We ran PET-MAD-S 1.6 (machine-learned potential) on Sn₂Zn₄SiGeN₈ [P1, triclinic] and found that its cell volume V (16 atoms) is 193.3 Å³.

We ran DFT (PBEsol) on CaNaP [F4̄3m, cubic] and found that its cell volume V (12 atoms) is 302.7 Å³.

We ran DFT (r2SCAN) on RhNb₁₂Ge₃ [Fm3̄, cubic] and found that its cell volume V is 1089 Å³ and its number of formula units Z is 4.

When Na₂BrI [Imma, orthorhombic] is calculated with PBEsol+D3, the cell volume V (32 atoms) is 911.5 Å³ and the volume per atom is 28.48 Å³.

We ran DFT (PBEsol) on TlNaS₃ [Cm, monoclinic] and found that its cell volume V is 246.9 Å³ and its number of atoms in the cell is 10.

We ran DFT (PBEsol) on SnSi₂ [I4/mmm, tetragonal] and found that its cell volume V is 113.2 Å³ and its number of formula units Z is 2.

We ran r²SCAN+rVV10 on FeMoSe4Cl [P4/nmm] (remark: doubtful) and found that its cell volume V (Z = 2) is 392.6 Å³.

When ZnBe₂Mg₂Te₅ [R3m, rhombohedral] is calculated with PET-MAD-S 1.6 (machine-learned potential), the cell volume V (hexagonal axes) is 691.3 Å³ and the number of formula units Z is 3.

We ran TPSS on Ta4AlW5 [P4/mmm] and found that its cell volume V (10 atoms) is 164.4 Å³ and its volume per atom is 16.44 Å³.

We ran DFT (r2SCAN) on In4BAs3Sb2 [R3m] and found that its cell volume V (hexagonal axes) is 833.6 Å³, its number of formula units Z is 3 and its volume per atom is 27.79 Å³.

We ran DFT (PBEsol) on BC2N [Pmm2] and found that its cell volume V (4 atoms) is 23.36 Å³.

We ran DFT (r2SCAN) on BaNb2O6 [C2/m] and found that its cell volume V is 282.4 Å³, its number of formula units Z is 2 and its volume per atom is 15.69 Å³.

When chalcopyrite GaCuSe₂ is calculated with PET-OMAD-S (machine-learned potential), the cell volume V is 343.7 Å³ and the number of formula units Z is 4.

When HfMg₄GeO₈ [C2/m, monoclinic] is calculated with SevenNet-l3i5 (machine-learned potential), the cell volume V is 319.0 Å³ and the number of atoms in the cell is 28.

We ran DFT (PBEsol) on Hg₂ZnPb₃Te₆ [Cmmm, orthorhombic] and found that its cell volume V (Z = 2) is 708.1 Å³.

We ran DFT (PBEsol) on cubic spinel Rh₂CuO₄ and found that its cell volume V (Z = 8) is 609.6 Å³.

When PtHfS₄ [C2/m, monoclinic] is calculated with DFT-LDA, the cell volume V is 469.4 Å³ and the number of formula units Z is 4.

When TaRbAs₂ [I4̄2d, tetragonal] is calculated with DFT (PBEsol), the cell volume V is 561.9 Å³ and the number of atoms in the cell is 16.

We ran DFT (r2SCAN) on HfBe₂Ba₂O₆ [R3̄m, rhombohedral] and found that its cell volume V (hexagonal axes, Z = 3) is 440.6 Å³.

We ran MACE-MPA-0 (machine-learned potential) on AlInYLa [F4̄3m, cubic] and found that its cell volume V is 438.9 Å³ and its number of atoms in the cell is 16.

We ran r²SCAN+U on V₃CrO₇ [P1̄, triclinic] and found that its cell volume V (Z = 2) is 221.8 Å³.

When Ni₂ZrSi₂ [I4/mmm, tetragonal] is calculated with r²SCAN+rVV10, the cell volume V is 134.7 Å³ and the number of atoms in the cell is 10.

We ran DFT (PBEsol) on TaC [P6₃/mmc, hexagonal] and found that its cell volume V is 51.61 Å³, its number of formula units Z is 2 and its volume per atom is 12.90 Å³.

When Ti [Im3̄m, cubic] is calculated with MS-B86bl, the cell volume V (2 atoms) is 34.55 Å³.